Calculated properties

molybdenum trioxide (No. 5) | rev-vdW-DF2 | magnetic moment per formula unit: 0.00 μB
lithium osmate (No. 148) | r²SCAN | total spin moment: 0.00 μB per formula unit
Rh4 Ru1 (No. 166) | optB86b-vdW | total magnetic moment: 0.00 μB/formula unit
Ca3 Eu1 Mn2 O8 (No. 99) | r2SCAN+U | total magnetic moment: 0.23 μB per formula unit
thiospinel iron chromium sulfide | PBE0 | total magnetic moment per formula unit: 2.00 μ_B
Mn2Rh4NiPd (Cmmm) | r²SCAN (remark: another spin order may be lower) | total magnetic moment: 7.48 μB/formula unit
BaCo2Si2 (I4/mmm) | GGA-PBE | total spin moment: 0.00 μB/formula unit
La1 N8 O24 Sr15 Ta7 Tc1 (No. 1) | r2SCANh (remark: the magnetic order is undecided) | total magnetic moment per formula unit: 3.00 μB
Gd1 Ge3 Ni1 (No. 10) | PBE+U | total magnetic moment: 0.00 μB/formula unit
Ba2LaGaS5 (Pbcm) | r²SCAN | total magnetic moment per formula unit: 0.00 μ_B
Fe2 N3 Si1 (No. 36) | r²SCAN | total spin moment per formula unit: 0.00 μB
Nb2 Sn1 Ti1 (No. 131) | r²SCAN | total spin moment per formula unit: 1.29 μB
Na5 O12 Rb3 Ti4 (No. 8) | r2SCAN+rVV10 | magnetic moment: 0.00 μB/formula unit
Co2 W1 (No. 227) | HISS (remark: another spin order may be lower) | total spin moment: 4.37 μB per formula unit
Zr2FeZn (Fm-3m) | r²SCAN | magnetic moment: 0.33 μB/formula unit
copper(I) fluoride (No. 139) | r²SCAN | magnetic moment: 0.00 μB per formula unit
Ti2MnAl (F-43m) | r²SCAN | total magnetic moment: 0.00 μB/formula unit
rubidium copper trichloride (No. 60) | r²SCAN | net moment: 0.00 μB/formula unit
Bi1 Pb1 Pt2 (No. 187) | r²SCAN | total spin moment: 0.00 μB per formula unit
Na1 O4 V2 (No. 15) | GGA-PBEsol (remark: in its own antiferromagnetic order) | total spin moment: 0.00 μB per formula unit
cubic Laves phase TaCo₂ | LAK | total spin moment: 3.61 μB per formula unit
Al2 Hg1 Se2 (No. 166) | rev-vdW-DF2 | total magnetic moment per formula unit: 0.00 μ_B
F6 V1 Zr1 (No. 225) | r²SCAN | total spin moment per formula unit: 0.00 μB
Br6 Cr1 Cs2 In1 (No. 225) | r²SCAN | magnetic moment per formula unit: 0.00 μB